First-principles data

compound	space group	method	result
La8SbP3Te4	R-3m	r2SCAN+rVV10	volume of the unit cell (hexagonal axes, 48 atoms) 1512 Å³; volume per atom 31.50 Å³
CaMnSi	P4/nmm, tetragonal	PBE	volume of the unit cell (Z = 2) 120.1 Å³; volume per atom 20.01 Å³